At the r²SCAN+rVV10 level, Cs3 Er2 Np1 S6 (C2/m) shows a nearest-neighbour bond length d(Er–S) of 2.74 Å, a nearest-neighbour bond length d(Np–S) of 2.82 Å and a nearest-neighbour bond length d(Cs–S) of 3.42 Å.
At the r²SCAN with HSE06 band edges level, a Ga-on-Al antisite defect in Al1 Ga3 O6 (P-1) (in the growth that favours it most) shows a formation energy E_f of the defect with charge 0 for a Fermi level at the top of the valence band of 0.12 eV.
According to r²SCAN, As3 Os2 P1 (Pm) has a hole effective mass mh* at 10° from [100] of 0.80 m_e, a mh* (∥ b) of 1.2 m_e and a mh at 10° to the (001) plane normal of 1.9 m_e.
At the r²SCAN + spin-orbit coupling level, Ag2 Cd1 O4 (I4_1/a) (remark: The undoped crystal's own electrons and holes change the coefficient by 10 μV/K or more up to 10¹⁹ per cm³ at 900 K, and the second set's often at heavier doping and lower temperature too. Those values, of which some even have their sign reversed, hang on the gap, and on giving electrons and holes the same relaxation time. r2SCAN usually makes a gap too narrow. HSE06 gives these bands a gap of 2.15 eV; The holes are so heavy that they may hop rather than move in bands, which the calculation assumes) shows an intrinsic a-axis thermopower at 600 K of -522 μV K⁻¹, an intrinsic a-axis thermopower at 900 K of -380 μV K⁻¹, a Sc (undoped, 600 K) of -478 μV K⁻¹ and a Sc (undoped, 900 K) of -379 μV K⁻¹.